First-principles data

Ti4PdPt3Ge4 (space group P-43m) by rev-vdW-DF2 → conventional cell volume 213.5 Å³, number of atoms in the cell 12